Computed values

r2SCAN+rVV10 run on NbWMoS6 [No. 8] finished: computed band gap = 0.00 eV
HISS run on Ni5Al(10-10) surface [No. 189], slab thickness = 3.7 Å finished: computed band gap = 0.00 eV
AM05 run on Li2ScBO4 [No. 82] finished: computed band gap = 4.74 eV
DFT-HSE06 run on In2ZrSe3 [P21/m] finished: computed band gap = 0.37 eV
B3LYP run on K2O2 [No. 64] finished: computed band gap = 4.27 eV
DFT-HSE06 run on AgScTe2 [No. 115] finished: computed band gap = 2.16 eV
DFT-PBEsol run on Ag2InBSe4 [No. 82] finished: computed band gap = 0.46 eV
DFT-HSE06 run on C14H10O2 [No. 2] finished: computed band gap = 2.83 eV
r2SCAN+U run on CuMg30VO32 [Pmmm] finished: computed band gap = 0.21 eV
HSE06+D3 run on rhombohedral S [No. 148], under an applied pressure of 1.5 GPa finished: computed band gap = 3.16 eV [experiment: S (orthorhombic, Fddd) at ambient pressure: band gap 2.6 eV]
HISS run on MgSc5Ir4(110) surface [No. 123], slab thickness = 6.6 Å finished: computed band gap = 0.00 eV
DFT-HSE06 run on CsNiO2 [No. 15] finished: computed band gap = 3.25 eV
DFT-HSE06 run on BaGe4O9 [P-6c2] finished: computed band gap = 4.92 eV
DFT-PBEsol run on Mg2NF [R-3m] finished: computed band gap = 0.68 eV
DFT-HSE06 run on HfTiCo2Sb2 [No. 6] finished: computed band gap = 1.42 eV
DFT-HSE06 run on ordered Si0.5Ge0.5 [No. 38], [100]–[001] shear strain: +4.5% finished: computed band gap = 0.70 eV [experiment: Si0.5Ge0.5 (alloy, amorphous): optical gap 1.45 eV (film, hydrogenated a-Si,Ge:H, about 50 at.% Ge, glow discharge, Tauc plot)]